Calculated properties

With DFT (r2SCAN), we obtain for La5Pt6 (Cmmm) an interband contribution to ε2 at 3 eV of 15 and an interband contribution to ε2 at 5 eV of 8.6.
Calculations on rhombohedral B2 O6 Sr1 Ti1 (R-3, rhombohedral) with DFT (r2SCAN) yield a mean atoms-in-molecules (AIM) charge on Sr of 1.70 e, a mean atoms-in-molecules (AIM) charge on Ti of 2.44 e, a mean atoms-in-molecules (AIM) charge on B of 2.42 e and a mean atoms-in-molecules (AIM) charge on O of -1.50 e.
With r²SCAN+rVV10, we obtain for Fm-3m Al(110) on Cmcm KCuO2(110) (remark: this method failed a lab check: work of separation) a separation work of 0.913 J/m2.
With Hartree-Fock, we obtain for orthorhombic ordered Cd0.5Zn0.5Se0.5Te0.5 (Pmm2, orthorhombic) a calculated min. direct gap of 7.315 eV.
Calculations on rhombohedral Mo1 O6 Ta1 V2 (R3, rhombohedral) with r²SCAN+U yield a bulk modulus B0 of 184 GPa.
With r²SCAN + spin-orbit coupling, we obtain for electrons in Na2Cd3(P2O7)2 (P-1) a maximum PF/τ at room temperature of 2.9 ×10¹⁰ W/(m K² s), a maximum PF/τ at 600 K of 7.9 ×10¹⁰ W/(m K² s) and a maximum PF/τ at 900 K of 14 ×10¹⁰ W/(m K² s).
With r²SCAN+D3, we obtain for amorphous Ge22Si10S68 (remark: a learned potential made the glass) a calculated gap without tail states of 2.425 eV.
Calculations on tetragonal Si3 Ti1 V4 (I4/mcm, tetragonal) with DFT (r2SCAN) yield an average Bader volume per Ti atom of 10.3 Å^3, an average Bader volume per V atom of 11.1 Å^3 and an average Bader volume per Si atom of 17.4 Å^3.
Calculations on tetragonal Ag1 Pt9 V2 (P4/mmm, tetragonal) with DFT (r2SCAN) yield a dNN(V–Pt) of 2.66 angstrom, a shortest Pt–Pt bond length of 2.73 angstrom and a dNN(Pt–Ag) of 2.76 angstrom.
With DFT (r2SCAN), we obtain for Nb4AuZnC2 (P-6m2) an average Bader volume per Nb atom of 13.5 Å^3, an average Bader volume per Au atom of 22.6 Å^3, an average Bader volume per Zn atom of 18.9 Å^3 and an average Bader volume per C atom of 11.2 Å^3.
With DFT-PBEsol, we obtain for tetragonal Ag1 As1 In2 S2 (I-4m2, tetragonal) an E_form of -0.33 eV atom⁻¹.
With DFT (r2SCAN), we obtain for monoclinic Ba2 Bi1 O6 Sb1 (Cm, monoclinic) a photon energy at which the absorption coefficient reaches 10 μm⁻¹ of 2.064 eV, an optical reflectivity at a wavelength of 589 nm of 20.12 %, a RI at 589 nm of 2.502, a RI at 193 nm of 2.199 and an Im(ñ) at 193 nm of 0.793.
Calculations on trigonal Cr1 Ho1 O6 Te1 (P-31c, trigonal) with r²SCAN+U yield a single-axis rms displacement u_rms (Ho, 0 K) of 0.031 angstrom, a single-axis rms displacement u_rms (Cr, 0 K) of 0.036 angstrom, a single-axis rms displacement u_rms (Te, 0 K) of 0.028 angstrom and a single-axis rms displacement u_rms (O, 0 K) of 0.053 angstrom.
With r²SCAN+rVV10, we obtain for Ni2BiTe (P-6m2) a magnetic moment per atom of 0.00 μB per atom.
Calculations on monoclinic Br6 Na2 Pd1 (P2_1/c, monoclinic) with r²SCAN+rVV10 yield a density-of-states mass of conduction electrons of 3.3 m₀, an effective conduction band density of states (300 K) of 1.5e+20 cm^-3, an energy separation to the next conduction band of 0.00 eV, a hole effective mass of 4.5 m₀, a hole DOS mass mdh of 6.7 m₀ and an effective density of states at the valence band edge at room temperature of 4.3e+20 cm^-3.
Calculations on tetragonal Au1 Mg2 Sn1 (P4/mmm, tetragonal) with DFT (r2SCAN) yield a second-order elastic constant C11 of 92.0 GPa, a second-order elastic constant C12 of 49.0 GPa, a second-order elastic constant C13 of 52.4 GPa, a second-order elastic constant C33 of 67.7 GPa, a second-order elastic constant C44 of 9.2 GPa and a second-order elastic constant C66 of 24.7 GPa.
Calculations on orthorhombic In1 Mn1 S3 Y1 (Cmcm, orthorhombic) with r²SCAN + spin-orbit coupling yield an anisotropy constant K of 0.056 MJ/m³ and a MCA energy of 0.052 meV per magnetic atom.
Calculations on hexagonal cesium manganese tribromide (CsMnBr3) (P6_3/mmc, hexagonal) with r²SCAN+rVV10 (remark: in its own antiferromagnetic order) yield a magnetic moment per atom of 0.00 μB per atom.
Calculations on hexagonal Ba1 Ga9 Rh2 (P6/mmm, hexagonal) with DFT (r2SCAN) yield an interband contribution to ε2 at 0.5 eV of 13, an interband contribution to ε2 at 0.75 eV of 17, an interband contribution to ε2 at 1 eV of 22, an interband contribution to ε2 at 1.25 eV of 32, an interband contribution to ε2 at 1.5 eV of 42 and an interband contribution to ε2 at 2 eV of 37.
Calculations on tetragonal As2 Ni9 Ta1 (P4/mmm, tetragonal) with DFT (r2SCAN) (remark: metallic, and in good metals electrons carry most of the heat) yield a Pugh's ductility index (B/G) of 2.61, a longitudinal wave velocity of 5.49 km/s, a shear wave velocity of 2.76 km/s, an average elastic wave velocity vm of 3.10 km/s, a Debye characteristic temperature of 408 K and a theoretical minimum κL of 1.2 W/m-K.
With r²SCAN+U, we obtain for weberite-type Ag2MgCrF7 (Imma) a second-order elastic constant C44 of 33.6 GPa, a second-order elastic constant C55 of 28.7 GPa and a second-order elastic constant C66 of 27.8 GPa.
With DFT (r2SCAN), we obtain for SrSc2Ir9 (R-3m) a DOS(EF) (with SOC) of 0.96 per eV per atom.
Calculations on HfAuZn (P-6m2) with DFT (r2SCAN) yield an interband contribution to ε2 at 0.5 eV of 44, an interband contribution to ε2 at 0.75 eV of 32, an interband contribution to ε2 at 1 eV of 23, an interband contribution to ε2 at 1.25 eV of 19, an interband contribution to ε2 at 1.5 eV of 15 and an interband contribution to ε2 at 2 eV of 18.
Calculations on the point defect Nb_Hf in tetragonal Ba3 Hf2 O7 (I4/mmm, tetragonal) with r²SCAN with HSE06 band edges (remark: further charges may be stable) yield an E_ZPL (hole capture, initial charge 0) of 3.87 eV, a lattice reorganization energy λ (h⁺ capture, initial q = 0) of 0.90 eV, a mean phonon energy of the q → q + 1 hole-capture transition with q = 0 of 81 meV, a lower-bound Huang-Rhys factor for capture of a hole by the defect with charge 0 of 11.1 and a vertical emission energy for radiative hole capture by the 0 state of 2.97 eV.
Calculations on monoclinic KVO2(SO4)·3H2O (P2_1, monoclinic) with DFT (r2SCAN) yield a size of the V NMR quadrupolar coupling CQ of 9.44 MHz, a max. NQR freq. (V) of 1.83 MHz, an electric field gradient Vzz at S of -3.17 ×10²¹ V/m², an asymmetry parameter η of the S EFG tensor of 0.29, a size of the S NMR quadrupolar coupling CQ of 5.32 MHz and a max. NQR freq. (S) of 2.70 MHz.
Calculations on rhombohedral In7 S10 (R32, rhombohedral) with r²SCAN+rVV10 yield a phonon cutoff frequency of 377 cm-1, an ωLO,max at Γ of 377 cm-1, a phonon band centre of 191 cm-1, a Debye temperature θD from the average phonon frequency of 367 K, a largest gap in the phonon spectrum of 45 cm-1 and a zero-point energy correction of 35.6 meV per atom.
With DFT (r2SCAN), we obtain for monoclinic La1 O8 Rb1 Te2 (C2/c, monoclinic) an electron effective mass of 0.66 m₀.
With DFT (r2SCAN), we obtain for Cd2Ta2O7 (Fd-3m) a lowest zone-centre optic mode frequency (negative when imaginary) of 41.97 cm-1, a mean clamped-ion dielectric constant of 5.152, an orientationally averaged refractive index in the long-wavelength limit of 2.270 and a linear birefringence (e-ray index minus o-ray index) of 0.000.
With r²SCAN+rVV10, we obtain for orthorhombic Al2TiO5 (011) grown on tetragonal AgInS2 (110) a separation work of 0.47 J/m2, a shortest interfacial contact distance of 2.18 angstrom and an interface dipole Δ of -0.51 eV.
With r²SCAN+rVV10, we obtain for rhombohedral Li3 Pu1 Se8 Y3 (R-3m, rhombohedral) an average Bader volume per Li atom of 4.1 Å^3, an average Bader volume per Y atom of 15.0 Å^3, an average Bader volume per Pu atom of 19.5 Å^3 and an average Bader volume per Se atom of 36.2 Å^3.
Calculations on single-layer PdS2/Al (111) with r²SCAN+rVV10 (remark: the sheet didn't stay whole) yield an ideal work of separation (unrelaxed) of 1.921 J/m2, an interlayer distance of 2.631 angstrom, a contact work function of 4.098 eV and a vacuum level shift on adding the 2D layer of 1.206 eV.
Calculations on tetragonal Al1 Ba1 Si2 Zn1 (I-4m2, tetragonal) with DFT (r2SCAN) yield a DOS at the Fermi level of 0.39 per eV per atom.